First-principles data

Within rev-vdW-DF2, AlGePo (#166) is found to have a magnetic moment of 0.00 μB per atom.
Within DFT (PBE), NbRbN2 (#122) is found to have a magnetic moment of 0.00 μB per atom.
Fe2Ba4Te4I5 (#87) was studied in r²SCAN+rVV10, where its magnetic moment equals 0.00 μB per atom.
Zn2Ba (#191) was studied in r²SCAN+rVV10, where its magnetic moment equals 0.00 μB per atom.
AuAgBa3O5 (#15) was studied in r2SCAN meta-GGA, where its magnetic moment equals 0.00 μB per atom.
Within r2SCAN meta-GGA, AlCoFeTi (#129) (remark: the magnetic order is undecided) is found to have a magnetic moment of 0.00 μB per atom.
Within rev-vdW-DF2, BiGeI (#166) is found to have a magnetic moment of 0.00 μB per atom.
SnMgCu2Se4 (#121) was studied in r2SCAN meta-GGA, where its magnetic moment equals 0.00 μB per atom.